copper(II) hexafluorotitanate (CuTiF6) in C2/c was studied in r2SCAN+U, where its Bader partial charge averaged over Cu sites equals 1.53 e, its Bader partial charge averaged over Ti sites equals 2.60 e and its Bader partial charge averaged over F sites equals -0.69 e. Within r2SCAN+U, Sr4FeIrO8 in Cmmm is found to have a Bader partial charge averaged over Sr sites of 1.60 e, a Bader partial charge averaged over Fe sites of 1.90 e, a Bader partial charge averaged over Ir sites of 1.98 e and a Bader partial charge averaged over O sites of -1.29 e. Within r2SCAN meta-GGA, Hf2GaAl6 in C2/m is found to have a Bader partial charge averaged over Hf sites of 0.86 e, a Bader partial charge averaged over Ga sites of -0.95 e and a Bader partial charge averaged over Al sites of -0.13 e. Cs4I2O9 in P63/mmc was studied in r2SCAN meta-GGA, where its Bader partial charge averaged over Cs sites equals 0.90 e, its Bader partial charge averaged over I sites equals 3.49 e and its Bader partial charge averaged over O sites equals -1.18 e. Within r2SCAN meta-GGA, Na4AgAuAs2 in C2/m is found to have a Bader partial charge averaged over Na sites of 0.82 e, a Bader partial charge averaged over Ag sites of -0.22 e, a Bader partial charge averaged over Au sites of -0.69 e and a Bader partial charge averaged over As sites of -1.19 e. Within r2SCAN meta-GGA, Hf2Ni2Pt in P4/mbm is found to have a Bader partial charge averaged over Hf sites of 1.70 e, a Bader partial charge averaged over Ni sites of -1.02 e and a Bader partial charge averaged over Pt sites of -1.36 e. Within r2SCAN meta-GGA, Cu2Ag5 in C2/m is found to have a Bader partial charge averaged over Cu sites of 0.08 e and a Bader partial charge averaged over Ag sites of -0.03 e. Within r2SCAN meta-GGA, ordered Hf0.5Zr1.5Au in P4mm is found to have a Bader partial charge averaged over Au sites of -1.53 e.